DFT results

Formula	Functional	Remark	Result
PtSe$_2$(0001) [P-3m1] on top of La$_3$TaO$_7$(110) [Cmcm]	r2SCAN+rVV10	this method failed a lab check: work of separation	work of separation (WoS) 0.47 J/m2
CaO(001)/Ca(111) interface	r2SCAN+rVV10	this method failed a lab check: a work of adhesion's change between two substrates	interfacial cleavage energy 0.57 J/m2; adhesion energy W$_{ad}$ (capped at twice the metal's surface energy) 0.57 J/m2; contact angle 89 °
R-3m Sr3P2O8(0001) on Fm-3m ZrO2(111)	r2SCAN+rVV10	-	work of separation (WoS) 0.41 J/m2; shortest nearest-neighbor distance across the interface 2.61 Å; interfacial dipole shift -0.07 eV
DyH$_2$(110) [Fm-3m] on top of Au(110) [Fm-3m], fit 4	r2SCAN+rVV10	-	work of separation (WoS) 2.19 J/m2; shortest nearest-neighbor distance across the interface 2.71 Å; contact potential difference V$_{CPD}$ -3.28 eV
SrN$_2$O$_6$(100) [Pa-3] on top of CdO(100) [Fm-3m]	r2SCAN+rVV10	-	work of separation (WoS) 0.33 J/m2; shortest nearest-neighbor distance across the interface 2.42 Å; interfacial dipole shift 0.25 eV
Ag(111) [Fm-3m] on top of NaH(100) [Fm-3m]	r2SCAN+rVV10	this method failed a lab check: work of separation	work of separation (WoS) 0.542 J/m2
KHoS$_2$(0001) [R-3m] on top of NaHoS$_2$(0001) [R-3m]	r2SCAN+rVV10	-	work of separation (WoS) 1.35 J/m2; shortest nearest-neighbor distance across the interface 2.99 Å; interfacial dipole shift -1.54 eV
LaPb$_3$(110) [Pm-3m] on top of Cu$_{15}$Si$_4$(110) [I-43d]	r2SCAN+rVV10	-	work of separation (WoS) 2.16 J/m2; shortest nearest-neighbor distance across the interface 2.65 Å; contact potential difference V$_{CPD}$ -1.15 eV